Laboratory data

- Mo50.4Ru33.6B16 (amorphous, metallic glass): Sommerfeld coefficient (lab-measured) 3.7 ×10⁻⁴ k_B/K per atom
- Mg33.5Zn40Ga26.5 (Frank-Kasper-type quasicrystal): Sommerfeld coefficient (lab-measured) 1.09 ×10⁻⁴ k_B/K per atom
- Zr70Pd30 (amorphous, metallic glass): Sommerfeld coefficient (lab-measured) 5.7 ×10⁻⁴ k_B/K per atom
- Al65Cu20Ru15 (icosahedral quasicrystal, Mackay-type): Sommerfeld coefficient (lab-measured) 0.13 ×10⁻⁴ k_B/K per atom
- Al55Li35.8Cu9.2 (Frank-Kasper-type quasicrystal): Sommerfeld coefficient (lab-measured) 0.382 ×10⁻⁴ k_B/K per atom
- Mg44.1Zn41.0Al14.9 (icosahedral quasicrystal): Sommerfeld coefficient (lab-measured) 0.87 ×10⁻⁴ k_B/K per atom
- Nb75Ge25 (amorphous): Sommerfeld coefficient (lab-measured) 4 ×10⁻⁴ k_B/K per atom
- Fe90Zr10 (amorphous, linear term, includes reentrant spin-glass contribution): Sommerfeld coefficient (lab-measured) 28 ×10⁻⁴ k_B/K per atom